Calculated properties

- BaNa₂SiTe₄ [I-42m, No. 121]: GGA-PBEsol (remark: without LO-TO splitting) highest zone-center phonon frequency 344 cm⁻¹
- CdCu₂GeS₂Te₂ [Fmm2, No. 42]: r²SCAN (remark: without LO-TO splitting) highest zone-center phonon frequency 312 cm⁻¹
- Lu₂Si₂O₇ [P-31m, No. 162]: r2SCAN0 (remark: without LO-TO splitting) highest zone-center phonon frequency 1207 cm⁻¹
- NiMgCuF₆ [P4₂nm, No. 102]: r2SCAN+U (remark: has imaginary modes; without LO-TO splitting) highest zone-center phonon frequency 544 cm⁻¹
- Cu₄Hg [I4/m, No. 87], +2% strain applied along the [110] axis: PET-OMat-S (machine-learned potential) (remark: without LO-TO splitting) highest zone-center phonon frequency 185 cm⁻¹
- AlGaIn₂Sb₄ [Pmm2, No. 25]: r²SCAN (remark: without LO-TO splitting) highest zone-center phonon frequency 315 cm⁻¹
- BiSAt [P21/m], +4.5% uniaxial strain along [100]: r2SCAN+D3(BJ) (remark: without LO-TO splitting) highest zone-center phonon frequency 252 cm⁻¹
- PtSe [R3m]: SevenNet-0 (machine-learned potential) (remark: without LO-TO splitting) highest zone-center phonon frequency 218 cm⁻¹
- Tl-1212 Cu₂YSr₂TlO₇: r²SCAN (remark: has imaginary modes; without LO-TO splitting) highest zone-center phonon frequency 648 cm⁻¹
- Mg2CdSe2Te [Cmc21]: PET-OMat-S (machine-learned potential) (remark: without LO-TO splitting) highest zone-center phonon frequency 280 cm⁻¹
- CrSbS₂ [P2₁/m, No. 11]: r²SCAN (remark: has imaginary modes; without LO-TO splitting) highest zone-center phonon frequency 360 cm⁻¹
- narsarsukite (TiNa₂Si₄O₁₁): r²SCAN (remark: has imaginary modes; without LO-TO splitting) highest zone-center phonon frequency 1128 cm⁻¹